Calculated properties

Y5MgAl4 (P4/mmm) was studied in r2SCAN, where its average Bader volume of Y equals 18.7 Å3, its average Bader volume of Mg equals 25.3 Å3 and its average Bader volume of Al equals 30.7 Å3.

F at the O position in Au2O3 (Fdd2) (site 8a at 0 0 0.06) was studied in r2SCAN with HSE06 band edges, where its ZPL for capture of a valence-band hole (initial charge state 0) equals 1.52 eV, its lattice reorganization energy λ (h⁺ capture, initial q = 0) equals 0.16 eV, its average vibrational quantum for hole capture by a center of charge 0 equals 46 meV, its lower bound to the Huang-Rhys S factor for hole capture at a centre in charge state 0 equals 3.5, its ΔE_b (classical, nonradiative hole capture, q = 0) equals 2.84 eV and its luminescence band maximum for radiative capture of a hole by the defect with charge 0 equals 1.36 eV.

Experimentally, NTa2 (phase not stated) has a bulk modulus of 360 GPa. Within r2SCAN, hexagonal NTa2 (P-31m) is found to have a bulk modulus K of 302 GPa.

Within r2SCAN, HgMgSe4Zn2 (I-4) is found to have an elastic tensor component C33 of 71.41 GPa, an elastic tensor component C44 of 30.43 GPa, a polycrystalline Poisson's ratio ν (Hill average) of 0.332, a longitudinal wave velocity of the polycrystalline aggregate of 3.929 km/s, a speed of sound (shear waves, polycrystal) of 1.970 km/s and an elastic-constant Debye temperature T_D of 224.5 K.

Within r2SCAN+rVV10, Zn2Al4Cr6Te15 (P31m) is found to have an energy cost of exfoliation per unit area (ΔE_exf) of 15.4 meV Å⁻².

Within HSE06, a Se antisite on the N site in NOSe2Tb3 (C2/m) (remark: 4f levels left out) is found to have a trap level E_t − E_v (0/+1) of 2.88 eV and a trap depth E_c − E_t (0/+1) of 0.06 eV.

Within r2SCAN, CuNpSe2 (P21/c) is found to have a shortest Cu–Se bond length of 2.44 angstrom and a shortest Np–Se bond length of 2.95 angstrom.

Within r2SCAN+U+rVV10, Br16Ge3Mn5 (Cm) is found to have a spin splitting between the valence band edges of 0.03 eV and an E_CBM(opposite spin) − E_CBM of 0.02 eV.

Within r2SCAN, Ag2Cs3HO14P4 (P-1) is found to have a m_h* along a of 1.0 m₀.

Within DD-RSH-CAM, a Te antisite on the Cd site in Cd4Se3Te (P-43m) is found to have a zero-phonon line (ZPL) for electron capture at q = +1 of 0.97 eV, a lattice reorganization energy λ (e⁻ capture, initial q = +1) of 0.57 eV, a mean energy of the phonons coupled to electron capture by a center of charge +1 of 17 meV, a lower-bound Huang-Rhys factor for capture of an electron by the defect with charge +1 of 34.0 and a classical barrier for nonradiative electron capture in the +1 charge state of 0.07 eV.

Within r2SCAN, the (001) facet of BFN2Sr2 (Pnma) (Sr-terminated, with N beneath, from the bulk band edges) is found to have a surface ionisation energy of 4.4 eV.

GeLaOZn (P4/nmm) was studied in r2SCAN, where its interband ε_2 at 0.5 eV equals 10, its interband ε_2 at 0.75 eV equals 11, its interband ε_2 at 1 eV equals 3.8, its interband ε_2 at 1.25 eV equals 2.4, its interband ε_2 at 1.5 eV equals 1.5 and its interband ε_2 at 2 eV equals 1.3.

Within r2SCAN, a neutral P vacancy in Ni3P (I-4) (P-rich) is found to have a defect formation energy of 3.1 eV.

hexagonal WSe2 (0001)/hexagonal CdSe (0001)A was studied in r2SCAN+rVV10 with HSE06 band edges, where its valence band offset E_v(film) − E_v(substrate) equals 0.35 eV and its conduction band offset E_c(film) − E_c(substrate) equals 0.31 eV.

Within r2SCAN, Fe2Ni5Zr2 (C2/m) is found to have a maximum ρλ over the transport axes of 24.5 ×10⁻¹⁶ Ω m² and a current spin polarisation P of 46 %.

Within r2SCAN, Co2Cu3La (Cmmm) is found to have a maximum local magnetic moment of 1.61 μ_B, a saturation magnetic polarisation J_s of 0.00 T, a modulus of the electron spin polarization P(E_F) of 0.00 % and a ferromagnetic stabilization energy relative to the lowest competing magnetic order of -43.4 meV per magnetic atom.

glassy silicon lanthanum oxide (La/(Si+La) = 0.24) was studied in r2SCAN with HSE06's shift (remark: a learned potential made the glass), where its optical constant n at 633 nm equals 1.632.

Within r2SCAN+U, CrF4Sn (C2/c) is found to have a linear pressure coefficient of E_g of 78.9 meV/GPa, a calculated volume deformation potential of the band gap a_V of -2.37 eV, a calculated a_V (lowest direct gap) of -2.36 eV, a d(log moment)/d(log volume) of 0.01 and a bulk modulus B of 30.0 GPa.

Within r2SCAN, Au2NNb3 (P4132) (remark: metallic, and in good metals electrons carry most of the heat) is found to have a Pugh ratio (K/G) of 2.37, a longitudinal speed of sound of 5.33 km/s, a shear-wave speed c_s of 2.77 km/s, an average acoustic velocity of 3.10 km/s, a Debye temperature of 374 K and a minimum lattice thermal conductivity κ_min of 0.99 W m-1 K-1.

Within r2SCAN+U and HSE06, BaLaNbNiO6 (P1) (remark: signs depend on the cell's orientation) is found to have a piezoelectric constant d31 of -0.5 pC/N, a piezoelectric constant d32 of -1.1 pC/N, a piezoelectric constant d33 of 1.6 pC/N, a piezoelectric constant d34 of 2.0 pC/N, a piezoelectric constant d35 of -2.5 pC/N and a piezoelectric constant d36 of 1.7 pC/N.

BaAu (Pnma) was studied in r2SCAN, where its position of the reflectivity dip equals 450 nm and its dip reflectance equals 25 %.

Within r2SCAN, Sr3Ag2Sn (Cmmm) is found to have an interband ε_2 at 0.5 eV of 31, an interband ε_2 at 0.75 eV of 28, an interband ε_2 at 1 eV of 28, an interband ε_2 at 1.25 eV of 27, an interband ε_2 at 1.5 eV of 16 and an interband ε_2 at 2 eV of 9.2.

Within r2SCAN, Cu2F8Sn (C2/m) is found to have an average on-site harmonic force constant for copper of 219 N/m, an average on-site harmonic force constant for tin of 540 N/m and an average on-site harmonic force constant for fluorine of 133 N/m.

Within r2SCAN+U, BiCo3MgO8 (R-3m) is found to have a root-mean-square displacement of Bi along one axis at 0 K of 0.027 angstrom, a root-mean-square displacement of Mg along one axis at 0 K of 0.050 angstrom, a root-mean-square displacement of Co along one axis at 0 K of 0.032 angstrom and a root-mean-square displacement of O along one axis at 0 K of 0.050 angstrom.